chalcopyrite AlCuTe2 | PBEsol | PBEsol-BTE average phonon linewidth normalized by frequency at 300 K: 1.0 % | phonon thermal conductivity κph in the direction where it is lowest, from the Boltzmann equation with the PBEsol functional at 300 K: 11.53 W/m-K | κL,max/κL,min at 300 K from the PBEsol phonon BTE: 1.02 | largest eigenvalue of the κl tensor at 300 K (Peierls–Boltzmann equation, DFT-PBEsol): 11.78 W/m-K | phonon mean free path at 50% cumulative lattice thermal conductivity at 300 K (BTE, PBEsol): 266.5 nm | average lattice thermal conductivity of the isotopically pure crystal at 300 K (BTE, PBEsol): 11.95 W/m-K